Crystal, Symmetry, Theory, Bare plasma frequency ωpl [eV], √⟨v_F²⟩ [×10⁵ m/s], Resistivity–mean free path product (ρλ) [×10⁻¹⁶ Ω m²], min. plasma freq. [eV], Largest principal value of ωp [eV], Best-axis ρλ [×10⁻¹⁶ Ω m²]
SrAgIn5, P4/mmm, r²SCAN, 6.09, 9.39, 13.2, 5.22, 6.49, 12.0